- InGa₅B₂P₈ [R3m, no. 160]: DFT-r2SCAN conventional cell volume (hexagonal axes) 898.8 Å³, number of formula units Z 3
- wolframite-type indium niobate: AM05 conventional cell volume 145.1 Å³, number of formula units Z 2, volume per atom 12.09 Å³
- TiMo₂Al₂ [P4/mbm, no. 127]: DFT-r2SCAN conventional cell volume (Z = 2) 154.6 Å³
- GdFeO3-type lanthanum titanium trioxide: DFT-r2SCAN conventional cell volume 245.6 Å³, number of atoms in the cell 20
- Ca₂ThMn₄Si₄ [Immm, no. 71]: DFT-r2SCAN conventional cell volume (22 atoms) 416.7 Å³, volume per atom 18.94 Å³
- ScCo₆Ge₆ [P6/mmm, no. 191]: MACE-MPA-0 (machine-learned potential) conventional cell volume 173.0 Å³, number of atoms in the cell 13
- YHfP₂ [R3̄m, no. 166]: DFT-PBEsol conventional cell volume (hexagonal axes, 12 atoms) 232.8 Å³
- CaLaGaPb [Amm2, no. 38]: DFT-HSE06 conventional cell volume 242.2 Å³, number of atoms in the cell 8
- Sc₄Pd₂Al [R3̄m, no. 166]: DFT-PBEsol conventional cell volume (hexagonal axes) 409.4 Å³, number of formula units Z 3
- Ta₃PdPt₂ [P4/mmm, no. 123]: DFT-HSE06 conventional cell volume 96.27 Å³, number of formula units Z 1
- Sc2NbB6 [P6/mmm]: DFT (LDA) conventional cell volume (9 atoms) 82.67 Å³
- LiCdSb [F4̄3m, no. 216]: DFT-r2SCAN conventional cell volume 292.0 Å³, number of formula units Z 4, volume per atom 24.33 Å³
- Na₄BrCl₃ [Pm3̄m, no. 221]: DFT-PBEsol conventional cell volume 183.6 Å³, number of atoms in the cell 8
- EuPdCdCu [F4̄3m, no. 216]: DFT-PBEsol conventional cell volume 306.3 Å³, number of formula units Z 4
- Ti₂VSi₂ [P4/mbm, no. 127]: DFT-r2SCAN conventional cell volume (10 atoms) 144.6 Å³, volume per atom 14.46 Å³
- Cs3KO [P63/mmc]: DFT-PBEsol conventional cell volume 614.3 Å³, number of atoms in the cell 10, volume per atom 61.43 Å³
- NaAgLiRhH₆ [P3m1, no. 156]: OFR2 conventional cell volume (Z = 1) 113.0 Å³, volume per atom 11.30 Å³
- scheelite-type lutetium orthovanadate: DFT-PBEsol conventional cell volume 269.8 Å³, number of atoms in the cell 24
- silver tellurate (Ag₂TeO₄) [Fddd, no. 70]: MACE-MPA-0 (machine-learned potential) (remark: doubtful: it relaxed to a cell whose proportions differ from the given one's by over 8%) conventional cell volume 944.0 Å³, number of atoms in the cell 56
- Y₄Th₃Te₁₂ [Cm, no. 8]: r²SCAN+rVV10 conventional cell volume 1407 Å³, number of formula units Z 2
- Re₂S₂TeSe [Imm2, no. 44]: DFT-r2SCAN conventional cell volume 488.1 Å³, number of formula units Z 4
- barium orthoborate (Ba₃(BO₃)₂) [Cmc2₁, no. 36]: DFT-r2SCAN conventional cell volume (Z = 4) 790.2 Å³, volume per atom 17.96 Å³
- FeCoNi6 [Fm-3m]: MACE-MPA-0 (machine-learned potential) conventional cell volume 353.7 Å³, number of atoms in the cell 32, volume per atom 11.05 Å³
- Ba₇In₃O₂ [Cmmm, no. 65]: DFT-PBEsol conventional cell volume 765.2 Å³, number of atoms in the cell 24, volume per atom 31.88 Å³
- YInTaNbO₈ [P2, no. 3]: DFT-PBEsol conventional cell volume (12 atoms) 147.9 Å³
- TaTi₂Nb₁₂ [I4/m, no. 87]: HSE03 conventional cell volume 532.5 Å³, number of atoms in the cell 30
- AlB₃N₄ [C2/m, no. 12]: rVV10 conventional cell volume 298.2 Å³, number of formula units Z 4
- K₅Bi₂Sb₂ [C2/m, no. 12]: r²SCAN+rVV10 conventional cell volume 722.3 Å³, number of formula units Z 2
- ZrNbO4F [P2221]: DFT-r2SCAN conventional cell volume 186.6 Å³, number of atoms in the cell 14, volume per atom 13.33 Å³
- Hf2Zr4B3C [C2]: DFT-PBEsol conventional cell volume (Z = 2) 321.8 Å³
- Ta₈Mg [I4/mmm, no. 139]: DFT-PBEsol conventional cell volume (18 atoms) 322.2 Å³
- SnZnHf₂O₆ [R3, no. 146]: rev-vdW-DF2 conventional cell volume (hexagonal axes, Z = 3) 465.5 Å³, volume per atom 15.52 Å³